First-principles data

According to r²SCAN, with independent particles, Sc5SiSe4 (space group I4/m, #87) has an Im(ñ) of the film at 365 nm of 1.50 and a thin-film refractive index (n) at λ = 365 nm of 2.30. At the r²SCAN, with independent particles level, Fe6Ge2B (space group P-62m) shows an Im(ñ) of the film at 365 nm of 2.61 and a thin-film refractive index (n) at λ = 365 nm of 2.31. At the r²SCAN with the gap of HSE06, with independent particles level, BaLiAs (space group P4/nmm, #129) shows an Im(ñ) of the film at 365 nm of 1.40 and a thin-film refractive index (n) at λ = 365 nm of 3.01. According to r²SCAN with the gap of HSE06, with independent particles, Ir2TaYSb2 (space group Pmn21, #31) has an Im(ñ) of the film at 365 nm of 2.52 and a thin-film refractive index (n) at λ = 365 nm of 4.15. At the r²SCAN, with independent particles level, CoFeMg (space group Imma, #74) shows an Im(ñ) of the film at 365 nm of 2.63 and a thin-film refractive index (n) at λ = 365 nm of 1.54.